Calculated properties

According to HSE06 hybrid DFT, sodium calcium aluminum arsenide (Na3Ca3AlAs4) (P63mc) has a unit cell volume of 552.6 Å³ and a number of atoms in the cell of 22. At the r²SCAN+SOC level, lead silicide (Pb5Si3) (Amm2) shows a unit cell volume of 515.8 Å³ and a number of atoms in the cell of 16. At the r2SCAN meta-GGA level, calcium gold silicide (CaAu2Si2) (P4/nmm) shows a unit cell volume of 189.8 Å³ and a number of formula units Z of 2. At the r²SCAN+U level, tetragonal zircon BiVO4 (I41/amd) shows a unit cell volume (Z = 4) of 343.7 Å³.